Calculated properties

* rhombohedral BaAu4In2Al in R-3m, #166: r²SCAN ΔE_hull 115 meV per atom, cohesive energy 3.49 eV/atom, density of states at the Fermi energy 0.31 per eV per atom, bare linear specific-heat coefficient γb 5.84 mJ/(mol K²), calculated density 10.62 g/cm³, formation energy with SOC -0.476 eV/atom
* WTeSe in C2/m: r²SCAN+rVV10 ΔE_hull 16 meV per atom, cohesive energy 4.88 eV/atom, density of states at the Fermi energy 0.23 per eV per atom, bare linear specific-heat coefficient γb 1.62 mJ/(mol K²), calculated density 9.03 g/cm³, formation energy with SOC -0.330 eV/atom
* Ti6VGa5 in P2/m: r²SCAN ΔE_hull 48 meV per atom, cohesive energy 4.37 eV/atom, density of states at the Fermi energy 0.52 per eV per atom, bare linear specific-heat coefficient γb 14.6 mJ/(mol K²), calculated density 6.08 g/cm³
* tetragonal CuAl3P2Se2 in P-4m2, #115: GGA-PBEsol lowest zone-centre optic mode frequency (negative when imaginary) 57.55 cm⁻¹, mean linear expansion coefficient α at 300 K 4.713 ppm/K, Gruneisen gamma at 300 K 0.646, constant-pressure heat capacity at 300 K 175.04 J/(mol K), 298.15 K entropy 218.72 J/(mol K)
* Ti4WC5 in R-3m: r²SCAN ΔE_hull 48 meV per atom, cohesive energy 7.27 eV/atom, density of states at the Fermi energy 0.20 per eV per atom, bare linear specific-heat coefficient γb 4.6 mJ/(mol K²), calculated density 7.11 g/cm³, formation energy with SOC -0.790 eV/atom
* Sc4MgRh2Ga in R-3m: r²SCAN ΔE_hull 89 meV per atom, cohesive energy 4.60 eV/atom, density of states at the Fermi energy 0.54 per eV per atom, bare linear specific-heat coefficient γb 10.16 mJ/(mol K²), calculated density 5.45 g/cm³
* monoclinic BaBiBO4 (barium bismuth oxyborate) in P21/m, #11: r²SCAN constant-volume heat capacity at 50 K 33.6 J/(mol K), constant-volume heat capacity at 100 K 62.3 J/(mol K), constant-volume heat capacity at 200 K 101.5 J/(mol K), constant-volume heat capacity at 298 K 126.0 J/(mol K), constant-volume heat capacity at 600 K 157.5 J/(mol K), constant-volume heat capacity at 1000 K 168.0 J/(mol K)
* a-As30Se20Si24Te26: r²SCAN+rVV10 (remark: a learned potential made the glass) phonon entropy at 300 K 4.55 k_B per atom, zero-point energy (ZPE) 33.2 meV per atom